With r2SCAN, we obtain for Li6CuF12 (space group R-3) an absolute value of the nuclear quadrupole coupling constant of copper of 0.563 MHz and a highest Cu NQR frequency of 0.282 MHz.
Calculations on orthorhombic Pa3NpN7 (space group Cmcm) with r2SCAN shifted to the HSE06 gap yield a static refractive index n(0) of 3.10, an optical dielectric constant of 9.61, an optical constant n at 589 nm of 3.46, a long-wavelength refractive-index anisotropy of 0.020, a birefringence value (Δn) at λ = 589 nm of 0.008 and an optical absorption edge at 1 μm⁻¹ (direct transitions only) of 2.38 eV.
Calculations on V(O) in titania-II (space group Pbcn) (Δμ at the growth limit of lowest defect ΔH_f) with r2SCAN with HSE06 band edges (remark: further charges may be stable) yield a charge-state +2 formation energy (E_F at the VB maximum) of -5.20 eV and a charge-state +1 formation energy (E_F at the VB maximum) of -1.50 eV.
With MACE-MPA-0 (machine-learned potential), we obtain for orthorhombic Ni5Al3 (space group Cmmm) a mean atomic volume of 11.7 Å3/atom.
With r2SCAN+rVV10 with HSE06 band edges, we obtain for Pnma CaSc2O4(001) on I41/amd ScVO4(110) a barrier height for holes going from the film to the substrate of 0.476 eV and a barrier height for electrons going from the substrate to the film of 1.53 eV.
With r2SCAN, we obtain for rhombohedral Sc4Ru3Al (space group R-3m) a plasma frequency of 3.64 eV, a root mean square (RMS) electron velocity on the Fermi surface of 4.17 ×10⁵ m/s, a bulk resistivity × electron mean free path of 16.2 ×10⁻¹⁶ Ω m², a plasma frequency along the direction where it is lowest of 3.57 eV, a largest principal plasma frequency of 3.68 eV and a product of resistivity and electron mean free path along the most favourable axis of 16.1 ×10⁻¹⁶ Ω m².
Calculations on free carriers (electrons) in trigonal BiGaTeO6 (space group P312) with r2SCAN + spin-orbit coupling yield a thermoelectric power at 900 K and a carrier density of 1e+18 cm⁻³ of -633 uV/K, a thermoelectric power at 900 K and a carrier density of 1e+19 cm⁻³ of -436 uV/K, a thermoelectric power at 900 K and a carrier density of 1e+20 cm⁻³ of -247 uV/K and a thermoelectric power at 900 K and a carrier density of 1e+21 cm⁻³ of -97 uV/K.
Calculations on rhombohedral TlAg2SbCl6 (space group R-3) with r2SCAN+rVV10 yield a CBM effective mass of 0.84 m0.
With HSE06, we obtain for monoclinic Sr2CoUO6 (space group P21/c) an optical dielectric constant of 4.16, a refractive index (RI) of 2.04, a n_max − n_min of 0.013, a sub-bandgap reflectance of 0.117 and an electronic polarisability of 16.9 Å³ per formula unit.
With r2SCAN, we obtain for rhombohedral Ag3MoO3F3 (space group R3) an elastic constant C15 of -3.9 GPa.
With r2SCAN, we obtain for tetragonal La2PtGa7 (space group P4mm) an optical dielectric constant (real part, 633 nm) of -2.2 and an imaginary part of the dielectric constant at a wavelength of 633 nm of 27.
With r2SCAN, we obtain for orthorhombic Ta2Nb3Au (space group Cmmm) a mean atomic volume of 17.8 Å3/atom.
Calculations on tetragonal NbVF6 (space group I4/mmm) with HSE06 yield a bulk modulus B_0 of 79 GPa.
Calculations on Ba3HfTa4O15 (space group Pc) with r2SCAN yield an average volume of barium atoms by Bader partitioning of 22.6 Å³, an average volume of hafnium atoms by Bader partitioning of 10.0 Å³, an average volume of tantalum atoms by Bader partitioning of 9.0 Å³ and an average volume of oxygen atoms by Bader partitioning of 14.0 Å³.
With r2SCAN+rVV10, we obtain for triclinic C10H8ClN3O4 (space group P-1) a Bader partial charge averaged over C sites of 0.52 e, a Bader partial charge averaged over H sites of 0.09 e, a Bader partial charge averaged over O sites of -0.85 e, a Bader partial charge averaged over N sites of -0.78 e and a Bader partial charge averaged over Cl sites of -0.15 e.
With r2SCAN with HSE06 band edges, we obtain for O(i) in monoclinic lanthanum orthotantalate (space group P21/c) (Δμ at the growth limit of lowest defect ΔH_f) (remark: further charges may be stable) a formation energy with the Fermi level at midgap of 2.10 eV.